DFT results

monolayer Bi₂Se₃ in contact with Ta(111)
functional: r²SCAN+rVV10 with HSE06 band edges
remark: the sheet didn't stay whole; this method failed a lab check: a barrier's change between two contacts, against spectra
hole injection barrier: 1.23 eV

crystalline HfZrN₂ in contact with a-HfO₂
functional: r²SCAN with HSE06 band edges
remark: a learned potential made the glass; doubtful
hole injection barrier: 3.412 eV

a-Zr₀.₆Si₀.₄O₁.₂₂N₀.₅₂ gate dielectric on GaN
functional: r²SCAN with hybrid band edges
remark: a learned potential made the glass
valence-edge offset (barrier for holes): 0.333 eV

CrMn in contact with a-SiO₂
functional: r²SCAN with HSE06 band edges
remark: a learned potential made the glass; doubtful
hole injection barrier: 5.07 eV